Computed values

O6 Ra1 Ru2 (space group #162)
functional: DFT (r2SCAN)
maximum spin moment within an atomic sphere: 1.38 Bohr magnetons

Ba1 F22 Ru2 Xe5 (space group #69)
functional: DFT (r2SCAN)
abs(m_spin) on Ru (SOC): 1.61 Bohr magnetons
total spin magnetic moment with spin-orbit coupling: 5.98 μB per formula unit

Th(110) on top of Ir3Ge7(110)
functional: r2SCAN+rVV10
work per unit area to separate the interface into two free surfaces: 3.22 J/m^2
shortest distance across the interface: 2.79 Å
work function difference (film minus the substrate): -1.60 eV

Ca2 Mg1 S3 (space group #71)
functional: hybrid DFT (HSE06)
calculated direct band gap: 4.28 eV
calculated band gap with SOC: 3.64 eV

C1 N2 Nb3 (space group #38)
functional: DFT (r2SCAN)
N(E) within ~0.2 eV of EF: 0.236 states/eV per atom

Ge1 Pd2 (space group #129)
functional: DFT (r2SCAN)
cell length a: 3.808 Å
c lattice constant: 6.418 Å
density ρ: 10.19 g/cm³
avg. NN distance rNN: 2.447 Å
smallest first-neighbour distance of palladium: 2.408 Å
longest Pd bond length in the first coordination shell: 3.024 Å
experiment: Ge1 Pd2 (Fe2P type, P-62m): density 10.69 g/cm³ (X-ray density)

C6H11Cl13N2Zn6 (space group C2)
functional: r2SCAN+rVV10
elastic modulus c11: 19.5 GPa
elastic modulus c12: 10.7 GPa
elastic modulus c13: 6.8 GPa
elastic modulus c22: 27.0 GPa
elastic modulus c23: 9.3 GPa
elastic modulus c33: 20.4 GPa

MgNi5Sb (space group P4/mmm)
functional: DFT (r2SCAN)
maximum spin moment within an atomic sphere: 0.35 Bohr magnetons

Sc3 Y1 (space group #63)
functional: DFT (r2SCAN)
average Bader volume per Y atom: 26.1 Å^3
average Bader volume per Sc atom: 25.7 Å^3

Zn3Sn (space group P-1)
functional: DFT (r2SCAN)
electric field gradient (EFG) Vzz at tin nuclei: 4.86 ×10²¹ V/m²
quadrupole asymmetry parameter for tin: 0.14

Ni1 S6 Ta3 (space group #182)
functional: r2SCAN + spin-orbit coupling
local orbital moment on Ni for spin quantisation along the c axis: 0.064 Bohr magnetons
mL(Ni) with spins along the a direction: 0.060 Bohr magnetons

As1 Co1 Sc1 (space group #189)
functional: DFT (r2SCAN)
volume per atom: 15.1 A^3/atom

Ir1 Ni8 Ta2 (space group #12), -0.75% biaxial strain parallel to (001)
functional: DFT (r2SCAN)
longest Ni bond length in the first coordination shell: 2.658 Å
(001) out-of-plane strain: 0.776 %

Al9 Co2 Sr1 (space group #191)
functional: DFT (r2SCAN)
minimum Co–Al interatomic distance: 2.27 Å
minimum Sr–Al interatomic distance: 3.52 Å

Cl1 Cr1 S1, 2D sheet, bilayer, one layer rotated by 180°, Cl directly above Cr
functional: rVV10
net magnetic moment μ: 1.00 μB/atom

Hf1 S3 (space group #63)
functional: r2SCAN+rVV10 shifted to the HSE06 gap
refractive index along the a axis at 589 nm: 2.99
refractive index along the b axis at 589 nm: 2.65
n (E ∥ c, λ = 589 nm): 2.97

Co1 In4 Y1 (space group #51)
functional: DFT (r2SCAN)
average Bader volume per Y atom: 18.1 Å^3
average Bader volume per Co atom: 16.1 Å^3
average Bader volume per In atom: 23.9 Å^3

Ca2NiAuN (space group P4/mmm)
functional: SevenNet-l3i5 (machine-learned potential)
frequency of the lowest Γ-point optical mode (negative values denote imaginary frequencies): 44.57 cm⁻¹

O33 P1 Ta12 (space group #5)
functional: DFT (r2SCAN)
average net Bader charge per Ta atom: 3.07 e
average net Bader charge per P atom: 3.90 e
average net Bader charge per O atom: -1.23 e

Ag1 Ga1 O4 Zn2 (space group #121)
functional: HSE06 + spin-orbit coupling
equilibrium electron-hole pair density of the undoped crystal at 900 K: 7e+15 cm^-3

Rh3 Te4 (space group #227)
functional: DFT (r2SCAN)
remark: metallic, and in good metals electrons carry most of the heat
K/G: 5.62
compressional wave velocity: 3.94 km/s
transverse sound velocity: 1.49 km/s
average elastic wave velocity vm: 1.70 km/s
θ_Debye: 176 K
κ_min: 0.47 W/m-K

Si1 Sr3 Zn3 (space group #12)
functional: DFT (r2SCAN)
Re εr at 633 nm wavelength: -1.0
optical dielectric constant (imaginary part, 633 nm): 12

orthorhombic LaScO3, XPS La 3d5/2 signal
functional: hybrid DFT (HSE06)
core-level binding energy referenced to the VBM: 827.03 eV

Cu3 O19 Ta7 (space group #176)
functional: hybrid DFT (HSE06)
calculated bandgap energy: 2.45 eV